DFT results

orthorhombic ScHf3Zr2CuTe2 [Amm2, #38], element: Te | r²SCAN+rVV10, harmonic | lowest zone-center optical phonon frequency from r2SCAN (imaginary modes shown as negative) 95 1/cm | ω_max(Γ) (r2SCAN, no LO-TO splitting) 231 1/cm | r2SCAN frequency of the softest cell-doubling mode (imaginary shown as negative) 56 1/cm | frequency of the leading phonon instability in r²SCAN (negative, 0 if no mode is unstable) 0 1/cm | upper limit of the r2SCAN phonon spectrum 254 1/cm | ⟨ωph⟩ (r2SCAN) 147 1/cm